DFT results

At the DFT-r2SCAN level, GaNbS2 (P-6m2) shows a wavelength of the dip in R(λ) of 410 nm and a dip reflectivity R$_{dip}$ of 37 %.
According to DFT-r2SCAN, ScPtSi (P-62m) has a wavelength of the dip in R(λ) of 390 nm and a dip reflectivity R$_{dip}$ of 37 %.
At the DFT-r2SCAN level, ZrIrPdIn (F-43m) shows a wavelength of the dip in R(λ) of 540 nm and a dip reflectivity R$_{dip}$ of 40 %.
According to DFT-r2SCAN, Sr$_2$MgCu$_3$As$_4$ (P-4m2) has a wavelength of the dip in R(λ) of 650 nm and a dip reflectivity R$_{dip}$ of 29 %.
At the DFT-r2SCAN level, Ca$_2$Au$_3$Zn (Pmm2) shows a wavelength of the dip in R(λ) of 600 nm and a dip reflectivity R$_{dip}$ of 49 %.
At the DFT-r2SCAN level, Pd$_3$In$_2$S$_2$ (R-3m) shows a wavelength of the dip in R(λ) of 390 nm and a dip reflectivity R$_{dip}$ of 33 %.
At the DFT-r2SCAN level, NdNiP (P6$_3$/mmc) shows a wavelength of the dip in R(λ) of 450 nm and a dip reflectivity R$_{dip}$ of 29 %.
At the r2SCAN+rVV10 level, AcS (Fm-3m) shows a wavelength of the dip in R(λ) of 400 nm and a dip reflectivity R$_{dip}$ of 2 %.
At the DFT-r2SCAN level, Sc6Ru5Zn (Immm) shows a wavelength of the dip in R(λ) of 470 nm and a dip reflectivity R$_{dip}$ of 40 %.
At the DFT-r2SCAN level, Sc$_2$Bi (P4/nmm) shows a wavelength of the dip in R(λ) of 570 nm and a dip reflectivity R$_{dip}$ of 36 %.
At the DFT-r2SCAN level, Ba$_2$GaGe$_3$ (Fmmm) shows a wavelength of the dip in R(λ) of 670 nm and a dip reflectivity R$_{dip}$ of 33 %.
According to DFT-r2SCAN, Ca$_5$Pd$_6$Ge$_6$ (Im-3m) has a wavelength of the dip in R(λ) of 430 nm and a dip reflectivity R$_{dip}$ of 36 %.
At the DFT-r2SCAN level, Zr$_2$AgZn$_2$ (P4/mbm) shows a wavelength of the dip in R(λ) of 430 nm and a dip reflectivity R$_{dip}$ of 47 %.
According to DFT-r2SCAN, Ag4GaSn (Imma) has a wavelength of the dip in R(λ) of 520 nm and a dip reflectivity R$_{dip}$ of 64 %.
According to DFT-r2SCAN, D022 TiAl3 (I4/mmm) has a wavelength of the dip in R(λ) of 460 nm and a dip reflectivity R$_{dip}$ of 52 %.
At the DFT-r2SCAN level, Y$_2$AuZn$_7$ (P-4m2) shows a wavelength of the dip in R(λ) of 400 nm and a dip reflectivity R$_{dip}$ of 37 %.